CoTe (cobalt(II) telluride) [P4/nmm] by r2SCAN+rVV10 → unit-cell volume (Z = 2) 87.96 Å³
intermetallic NiTi [P21/m] by HSE06 hybrid DFT → unit-cell volume 53.71 Å³, number of formula units Z 2, volume per atom 13.43 Å³
As2Se5 [Fdd2] by r2SCAN+rVV10 → unit-cell volume 1714 Å³, number of formula units Z 8, volume per atom 30.61 Å³
SnPtSe4 [C2/m] by PBE+D3(BJ) → unit-cell volume (Z = 2) 273.5 Å³, volume per atom 22.79 Å³
BaSr2Ca3As6 [R32] by PET-MAD-S 1.6+D3(BJ) (machine-learned potential) → unit-cell volume (hexagonal axes, 36 atoms) 1046 Å³
Mg4SiGe [P4/mmm] by revTPSS → unit-cell volume 128.6 Å³, number of formula units Z 1
zirconium niobium tin antimonide Zr3Nb3SnSb [R3] by DFT (PBEsol) → unit-cell volume (hexagonal axes, 24 atoms) 472.5 Å³, volume per atom 19.69 Å³
LaPtSb [P63mc] by HSE06 hybrid DFT → unit-cell volume (6 atoms) 151.3 Å³
cubic BaSnO3 [Pm-3m] by r2SCAN meta-GGA → unit-cell volume (5 atoms) 70.60 Å³
Rb2AgInBr6 [Fm-3m] by PET-OMat-S (machine-learned potential) → unit-cell volume (40 atoms) 1377 Å³
AgPtAuO2 [C2/m] by r2SCAN meta-GGA → unit-cell volume (Z = 32) 2170 Å³
Ca3PBrI2 [Pm] by r2SCAN meta-GGA → unit-cell volume (Z = 1) 272.3 Å³